DFT results

formula; space group; case; theory; remark; result
NaAlSiO4; Pca21, no. 29; vacancy on the O sublattice (VO), 4a (0.24, 0.35, 0.4); HSE; further charges may be stable; "transition level above valence band (+2/0) 2.66 eV; transition level below conduction band (+2/0) 3.86 eV"
Ba3As2P4O16; C2/c; interstitial As; HSE; further charges may be stable; "transition level above valence band (0/-1) 3.27 eV; transition level below conduction band (0/-1) 2.89 eV; transition level above valence band (-1/-3) 3.90 eV; transition level below conduction band (-1/-3) 2.26 eV"
monoclinic ZrO2; -; pair made of a Si-for-Zr substitution and a Sc-for-Zr substitution (SiZr–ScZr); PBE0; some electrons of Sc_Zr–Si_Zr(-2) may be the host's own; transition level above valence band (-1/-2) 5.24 eV
ordered MgTe0.5Se0.5; I-42d, no. 122; Li-for-Mg substitution (LiMg); HSE; further charges may be stable; "transition level above valence band (+1/-1) 0.69 eV; transition level below conduction band (+1/-1) 2.58 eV"
C21H14BrClN2; P-1, no. 2; vacancy on the Cl sublattice (VCl); HSE; -; "transition level above valence band (0/-1) 3.42 eV; transition level below conduction band (0/-1) 0.60 eV"
ErCuS2; Pnma, no. 62; F-for-S substitution (FS), direct coordinates 0.3 0.25 0.26, Wyckoff symbol 4c; r²SCAN with HSE06 band edges; 4f levels left out; "transition level above valence band (+1/-1) 2.33 eV; transition level below conduction band (+1/-1) 0.33 eV"
LiBeP; P4/nmm, no. 129; C-for-P substitution (CP); r²SCAN with HSE06 band edges; -; "transition level above valence band (0/-1) 0.03 eV; transition level below conduction band (0/-1) 1.74 eV"
ordered CdTe0.5Se0.5; P-4m2, no. 115; Se-on-Cd antisite (SeCd); HSE; further charges may be stable; "transition level above valence band (+1/0) 0.17 eV; transition level below conduction band (+1/0) 1.19 eV"
BeCdGe2P4; I-4, no. 82; vacancy on the P sublattice (VP); DD-RSH-CAM; -; "transition level above valence band (+1/0) 0.33 eV; transition level below conduction band (+1/0) 1.42 eV; transition level above valence band (0/-1) 0.74 eV; transition level below conduction band (0/-1) 1.00 eV"
Ba5Si2N6; P212121, no. 19; vacancy on the Si sublattice (VSi), 4a (0.19, 0.38, 0.15); HSE; -; "transition level above valence band (+4/+2) 0.46 eV; transition level below conduction band (+4/+2) 2.01 eV"
SrCu2O2; I41/amd, no. 141; Cu-on-Sr antisite (CuSr); r²SCAN with HSE06 band edges; -; "transition level above valence band (-1/-3) 3.02 eV; transition level below conduction band (-1/-3) 0.17 eV"
monoclinic HfO2; P21/c; Ca on Hf's site next to N on O's site; r²SCAN; "the host may rearrange around Ca_Hf–N_O(+4); Ca_Hf–N_O(+4) may not be converged"; transition level above valence band (+4/+3) -0.24 eV
ordered In0.25Ga0.75As; P-43m, no. 215; Mg-for-Ga substitution (MgGa); HSE; -; "transition level above valence band (0/-1) 0.03 eV; transition level below conduction band (0/-1) 0.97 eV"
BaY2Si2O7F2; P-1; O vacancy, site 2i at 0.29 0.55 0.64; r²SCAN with HSE06 band edges; further charges may be stable; "transition level above valence band (+2/0) 3.50 eV; transition level below conduction band (+2/0) 3.42 eV; transition level above valence band (0/-1) 6.13 eV; transition level below conduction band (0/-1) 0.80 eV"
a-Al40O60 (at.%); -; Mn-for-Al substitution (MnAl), mean of the individual site values; HSE; "this method failed its lab check; a learned potential made the glass"; "transition level above valence band (+1/0) 1.20 eV; transition level below conduction band (+1/0) 4.26 eV; transition level above valence band (0/-1) 3.06 eV; transition level below conduction band (0/-1) 2.40 eV"
ordered Hf0.5Zr0.5O2; Pc, no. 7; pair made of a vacancy on the Hf sublattice and a Si-for-Hf substitution (VHf–SiHf), ordered alloy; r²SCAN; "Si_Hf–v_Hf(+1) can rearrange into a lower defect; the host may rearrange around Si_Hf–v_Hf(+1); a lower state of Si_Hf–v_Hf(+1) may be missing; the host may rearrange around Si_Hf–v_Hf(0)"; transition level above valence band (+1/0) 0.43 eV
orthorhombic ZnSiN2; -; N-on-Zn antisite (NZn); HSE; -; "transition level above valence band (-1/-2) 3.66 eV; transition level below conduction band (-1/-2) 1.17 eV; transition level above valence band (-2/-3) 4.06 eV; transition level below conduction band (-2/-3) 0.77 eV"
Si2ON2; Cmc21, no. 36; Si interstitial (Si(i)); r²SCAN with HSE06 band edges; -; "transition level above valence band (+3/+2) 0.49 eV; transition level below conduction band (+3/+2) 6.11 eV; transition level above valence band (+2/+1) 2.64 eV; transition level below conduction band (+2/+1) 3.97 eV; transition level above valence band (+1/0) 3.90 eV; transition level below conduction band (+1/0) 2.71 eV"
SrAu2S2; I41/amd, no. 141; S interstitial (S(i)); HSE; further charges may be stable; "transition level above valence band (0/-2) 2.18 eV; transition level below conduction band (0/-2) 0.25 eV"
monazite-type SrSeO4; -; Sr interstitial (Sr(i)); HSE; further charges may be stable; "transition level above valence band (+2/0) 3.47 eV; transition level below conduction band (+2/0) 2.50 eV"
CaAl2O4; P21/m, no. 11; H interstitial (H(i)); DD-RSH-CAM; -; "transition level above valence band (+1/-1) 5.35 eV; transition level below conduction band (+1/-1) 3.42 eV"
Pb2ZrTiO6; R3m; Ru on Ti's site; r²SCAN with HSE06 band edges; -; "transition level above valence band (+1/0) 1.85 eV; transition level below conduction band (+1/0) 2.03 eV; transition level above valence band (0/-1) 2.29 eV; transition level below conduction band (0/-1) 1.60 eV; transition level above valence band (-1/-2) 2.77 eV; transition level below conduction band (-1/-2) 1.12 eV"
Ca2VO4Cl; Pbcm, no. 57; vacancy on the Ca sublattice (v(Ca)), 4d site at (0.36, 0.53, 0.25); HSE; -; "transition level above valence band (-1/-2) 1.21 eV; transition level below conduction band (-1/-2) 3.72 eV"
Bi2MgO5; Pbca, no. 61; vacancy on the Mg sublattice (VMg); r²SCAN with HSE06 band edges; further charges may be stable; "transition level above valence band (+3/0) 0.87 eV; transition level below conduction band (+3/0) 0.79 eV; transition level above valence band (0/-2) 1.09 eV; transition level below conduction band (0/-2) 0.57 eV"